Simulation summary

ordered MgTe0.25Se0.75 (space group Pm-3m) by PBEsol+D3(BJ)-ATM (remark: without LO-TO splitting) => maximum zone-center phonon frequency (no LO-TO splitting) 295 1/cm
HfIrCuAl (space group F-43m) by HSE06 (remark: without LO-TO splitting) => maximum zone-center phonon frequency (no LO-TO splitting) 255 1/cm
MgYScPt2 (space group I-4m2), +1.5% (001) biaxial strain by r²SCAN (remark: without LO-TO splitting) => maximum zone-center phonon frequency (no LO-TO splitting) 333 1/cm
Pt2GaSn (space group Fdd2) by PBEsol (remark: without LO-TO splitting) => maximum zone-center phonon frequency (no LO-TO splitting) 221 1/cm